DFT results

We ran r²SCAN on La₂AlGe₂ in Cmcm and found that its unit cell volume (20 atoms) is 505.6 Å³.
When Al₂TeSe in P6̄m2 is calculated with PBE+D3(BJ), the unit cell volume is 220.0 Å³, the number of atoms in the cell is 8 and the volume per atom is 27.50 Å³.
We ran rev-vdW-DF2 on 1T-cobalt ditelluride and found that its unit cell volume is 67.05 Å³ and its number of formula units Z is 1.
We ran r2SCAN+D4 on Bi4PtTe3 in R-3m and found that its unit cell volume (hexagonal axes) is 761.3 Å³ and its number of formula units Z is 3.
We ran r2SCAN+rVV10 on CsInTe₂ in I4/mcm and found that its unit cell volume (16 atoms) is 624.2 Å³.
We ran revPBE on InAlO₃ in Pm3̄m and found that its unit cell volume is 52.37 Å³ and its number of formula units Z is 1.
We ran GGA-PBEsol on TaNbCo4Al6 in I4/mmm and found that its cell volume V (24 atoms) is 309.9 Å³.
When Y₄CoCuPd in P2/m is calculated with HSEsol+SOC, the unit cell volume is 308.6 Å³, the number of atoms in the cell is 14 and the volume per atom is 22.04 Å³.
We ran PET-OMat-S (machine-learned potential) on HfPdCu₄ in F4̄3m and found that its unit cell volume (24 atoms) is 326.8 Å³.
When Sr2CaN2 in I4/mmm is calculated with r²SCAN, the cell volume (Z = 2) is 223.7 Å³.
When Co₄Cu₅AgAl₄ in P1̄ is calculated with MACE-MPA-0 (machine-learned potential), the unit cell volume (Z = 1) is 174.4 Å³.
We ran r²SCAN on FeIrS₄ in P2₁/c and found that its unit cell volume (12 atoms) is 171.1 Å³.
We ran PBE+D3(BJ) on WSTe in R3m and found that its cell volume (hexagonal axes, Z = 3) is 182.2 Å³.
We ran HSE on PNO in Cc and found that its cell volume is 153.3 Å³ and its number of atoms in the cell is 12.
We ran GGA-PBEsol on Cs₂Mg₂Si₂O₇ in P3̄1m and found that its unit cell volume (Z = 1) is 166.3 Å³ and its volume per atom is 12.79 Å³.
We ran GGA-PBE on Rh₃Se₈ in R3̄ and found that its unit cell volume (hexagonal axes) is 677.2 Å³ and its number of formula units Z is 3.
We ran r²SCAN on ZrTaC2 in P4/mmm and found that its volume of the unit cell (4 atoms) is 47.90 Å³.
We ran HSE on Ge5SSeTe3 in Cm and found that its cell volume V (20 atoms) is 509.1 Å³ and its volume per atom is 25.45 Å³.
We ran GGA-PBEsol on Li₂CGe in P6₃/mmc and found that its cell volume V (Z = 2) is 100.2 Å³.
When Y₂Ir₅B₄ in Fmmm is calculated with GGA-PBEsol, the unit cell volume (44 atoms) is 595.8 Å³.
We ran GGA-PBE on gamma-manganese(II) selenide (remark: not the ground state) and found that its volume of the unit cell is 104.8 Å³, its number of formula units Z is 2 and its volume per atom is 26.19 Å³.
We ran vdW-DF-cx on Cu₂CrO₄ in C2/c (remark: doubtful) and found that its unit cell volume is 285.7 Å³ and its number of atoms in the cell is 28.
We ran PET-OMat-S (machine-learned potential) on Sc₃PbC in Pm3̄m and found that its volume of the unit cell (5 atoms) is 95.01 Å³.
When LaAlCl6 in Fm-3m is calculated with HSE, the cell volume (Z = 4) is 1057 Å³.